First-principles data

Task: estimate the r²SCAN result for CaNi4In (F-43m).
Answer: formation energy -0.17 eV atom⁻¹

Task: estimate the r2SCAN+rVV10 result for Rb3TbAc2Se6 (C2/m).
Answer: a-axis hole effective mass 0.87 m_0, mh* along b 0.88 m_0 and effective hole mass along the ab-plane normal 3.4 m_0

Q: What does HSE06 give for a neutral La vacancy in La3AlO (Pm-3m) (40-atom cell, from the pure elements) (remark: doubtful: it includes the strain energy of another functional's geometry)?
A: The defect formation energy is 1.64 eV.

Task: estimate the r²SCAN result for La2PtAg (P21/m).
Answer: width of the hyperbolic region 0.00 eV and mean imaginary part of the interband dielectric function from 800 to 2500 nm 32

Q: What does r2SCAN+rVV10 give for amorphous Ge40Se60 (remark: a learned potential made the glass; this method failed its lab check; its conductivities tend to be low)?
A: The vibrational thermal conductivity at 600 K in the Allen–Feldman model is 0.181 W/mK.

Task: estimate the r²SCAN result for Mg5Al9 (R-3m).
Answer: CIELAB lightness 93, a* 0.00, CIELAB yellow-blue coordinate b* -1 and C* 1

Task: estimate the r2SCAN+rVV10 with HSE06 band edges result for a Vac(Te) center in Sn3TeSe8 (R-3m).
Answer: (+1/+2) thermodynamic transition level above the valence band edge 0.10 eV, (+1/+2) thermodynamic transition level below the conduction band edge 0.21 eV, (0/+1) thermodynamic transition level above the valence band edge 0.21 eV and (0/+1) thermodynamic transition level below the conduction band edge 0.10 eV

Q: What does r2SCAN+rVV10 give for LaIn2Bi2 (Cmcm)?
A: The closest Bi–Bi contact distance is 3.26 Å, the closest In–In contact distance is 3.26 Å and the dNN(La–Bi) is 3.33 Å.

Task: estimate the r2SCAN+U result for TlPu(CO3)2 (C2/c).
Answer: principal EFG component Vzz at the Tl site -3.57 ×10²¹ V/m², thallium electric field gradient (EFG) asymmetry parameter 0.76, principal EFG component Vzz at the C site 2.82 ×10²¹ V/m² and carbon electric field gradient (EFG) asymmetry parameter 0.19

Task: estimate the HSE06 with spin–orbit coupling result for K2GeAs2 (Ibam).
Answer: σa/τ (undoped, 900 K) 0.00032 ×10¹⁸ per Ω m s, intrinsic b-axis conductivity per unit relaxation time (σb/τ) at T = 900 K 0.00030 ×10¹⁸ per Ω m s and σcc/τ at zero doping and T = 900 K 0.0012 ×10¹⁸ per Ω m s

Task: estimate the r²SCAN result for a (010)-oriented surface of ZnGaAlGeN4 (Pc).
Answer: surface energy per unit area 1.79 J m-2

Task: estimate the r²SCAN result for Y5Zn2 (C2/c).
Answer: maximum ρλ over the transport axes 53.9 ×10⁻¹⁶ Ω m² and spin polarization P of the electric current 22 %

Task: estimate the r2SCAN with spin–orbit coupling result for CaHgSn (P63mc) (remark: The undoped crystal's own electrons and holes change the coefficient by 10 μV/K or more up to 10²⁰ per cm³ at 300 K, up to 10²⁰ at 600 K and up to 10²⁰ at 900 K, and the second set's often at heavier doping and lower temperature too. Those values, of which some even have their sign reversed, hang on the overlap, and on giving electrons and holes the same relaxation time. r2SCAN can close a real gap. HSE06 gives these bands no gap).
Answer: S (undoped, τ ∝ 1/DOS, 300 K) 33 uV/K, S (undoped, τ ∝ 1/DOS, 600 K) 41 uV/K and S (undoped, τ ∝ 1/DOS, 900 K) 37 uV/K

Q: What does HSEsol give for Co2GaGe (Fm-3m) (+1.5% (001) biaxial strain)?
A: The density of electronic states g(E) within roughly 0.2 eV on either side of the Fermi level is 0.250 states/eV per atom, the spin polarisation in the vicinity of the Fermi level is -4.50 %, the largest atomic spin magnetic moment is 1.056 μ_B, the strain energy per atom is 3.928 meV/atom and the average in-plane stress (σxx + σyy)/2 (tensile > 0) is 4.090 GPa.

Q: What does r²SCAN give for Mn5Ru (Cmmm)?
A: The elastic constant C44 is 110 GPa, the elastic constant C55 is 68.7 GPa and the elastic constant C66 is 112 GPa.

Q: What does r²SCAN give for AgAlSi3O8 (P-1)?
A: The αe is 3.06, the polaronic binding energy of a conduction electron is 163 meV, the m*_pol (electron) is 1.0 m_0, the dimensionless Fröhlich hole–phonon coupling constant is 16.4 and the average longitudinal optical (LO) phonon energy is 51 meV.

Task: estimate the r2SCAN+rVV10 with HSE06 band edges result for a Tm(Ti) center in 1T-TiS2 (under the most favorable growth conditions for the defect) (remark: further charges may be stable).
Answer: defect formation energy at the valence band maximum (q = -1) 1.52 eV

Task: estimate the r²SCAN result for CoRh6Zn (C2/m).
Answer: V/N 13.4 Å^3/atom

Task: estimate the r²SCAN result for CaAu6Sn2 (P4/mmm).
Answer: CIELAB lightness 84, a* -2, CIELAB yellow-blue coordinate b* 0.00 and C* 2

Task: estimate the r2SCAN+rVV10 result for C7H9N (Fdd2).
Answer: principal EFG component Vzz at the N site -9.23 ×10²¹ V/m², nitrogen electric field gradient (EFG) asymmetry parameter 0.19, unsigned quadrupole coupling constant (QCC) of N 4.56 MHz and maximum nitrogen nuclear quadrupole resonance (NQR) frequency 3.64 MHz

Task: estimate the r²SCAN result for Zr2Al (I4/mmm) (cell parameters taken from Ti2Al).
Answer: average nearest-neighbour interatomic distance 2.736 Å and average distance from the Zr site to its 8 nearest neighbors 2.809 Å

Q: What does r²SCAN give for V2RhAu (P4/mmm)?
A: The DOS at EF with SOC is 0.85 per eV per atom.

Task: estimate the r2SCAN+U result for Rb2LiPuBr6 (P21/c).
Answer: energy above the ground-state hull 18 meV/atom and calculated density 4.42 g/cc

Task: estimate the r²SCAN result for Bi2Cu2O2TeSe (P4mm) (remark: signs depend on the cell's orientation).
Answer: piezoelectric constant e15 0.22 C m⁻², piezoelectric constant e31 0.43 C m⁻² and piezoelectric constant e33 0.78 C m⁻²